1. xenotime yttrium(III) phosphate [I4_1/amd], temperature: 600: Boltzmann equation in PET-MAD, on a structure that the potential relaxed and DFT didn't relative coherence contribution to the lattice thermal conductivity at 600 K (BTE, machine-learned potential) 6 %, fraction of the scattering of heat-carrying phonons arising from four-phonon (4ph) processes at 600 K in a Boltzmann transport calculation with a machine learning interatomic potential (MLIP) 12 %, phonon MFP at 50% of cumulative κL at 600 K from the Boltzmann transport equation with an MLIP 18.1 nm